First-principles data

crystal, space group, method, remark, magnetic moment [μB/formula unit]
LiZrCoPb, P42/mmc, DFT-r2SCAN, another spin order may be lower, 0.59
BaO, "R3c, rhombohedral", DFT-r2SCAN, -, 0.00
YCrO3, Pnma, RPBE, not the ground state, 3.0
MgW2O6, Pmn21, r2SCAN+U, -, 0.00
In₆Sr₂BaO₁₂, "P-6, hexagonal", DFT-r2SCAN, -, 0.00
Ga₂BeS₄, "I-4, tetragonal", DFT-PBEsol, -, 0.00
ZrTcC2, Pnma, PBE0, -, 0.00
Ir₂La₄I₃, "P-3m1, trigonal", vdW-DF3-opt2, -, 0.00
AlNaTe₂, "Pmc2₁, orthorhombic", DFT-r2SCAN, -, 0.00
CaCsBr₃, "P6₃/mmc, hexagonal", r2SCAN+rVV10, -, 0.00
SnScBiO₅, "I4/mmm, tetragonal", r2SCAN+rVV10, -, 0.00
Ba3NdInO6, R-3c, DFT-HSE06, 4f moments left out, 0.00
CuV₄Ge₂As, "I4/mcm, tetragonal", DFT-r2SCAN, -, 0.00
orthorhombic CrBiO₃, -, r2SCAN+U, -, 0.00
InNi₂Lu₂, "Cmmm, orthorhombic", DFT-r2SCAN, -, 0.00
Ti₂FeKF₁₁, "C2/m, monoclinic", DFT-r2SCAN, another spin order may be lower, 4.00